pyrite-type magnesium ditelluride, +1.5% biaxial strain in the (111) plane by HSE06@PBE → calculated bandgap energy 1.7 eV
CaLi2Si3 (P6/mmm, hexagonal) by PBEsol → density 2.38 g/cm^3, DOS at the Fermi level 0.25 per eV per atom
YTiGeH (I4/mmm) by r2SCAN → V/N 16 Å3/atom
Zr2HfSe6 (R-3, rhombohedral), two-dimensional structure, 4 layers by r2SCAN+D3(BJ) → cleavage energy 0.4 J m-2
Cs5CoCl5F3 (P4mm) by r2SCAN → maximum local magnetic moment 2.95 μB, saturation magnetisation μ_0M_s 0.00 T
Ni3MgNa2O8 (R-3m, rhombohedral) by r2SCAN+U → V/N 11 Å3/atom
WVS4 (P-6m2), on the lattice of WMoS4 by HSE06 → maximum local spin moment 1.144 μB
WReCo2Si2 (Imm2) by r2SCAN → incompressibility 316 GPa
WMoC2 (P-3m1, trigonal) by LDA → V/N 10 Å3/atom
ceria (cerium(IV) oxide) (Fm-3m, cubic), -1% uniaxial strain along [111] by PBEsol → lowest Γ-point phonon frequency excluding acoustic modes (imaginary reported as negative) 279.6 cm-1
AlCaSiH (P3m1, trigonal) by r2SCAN+rVV10 → E_form -0.5 eV per atom
AlB3N3P (Pmm2, orthorhombic) by vdW-DF-cx → calculated bandgap energy 1.4 eV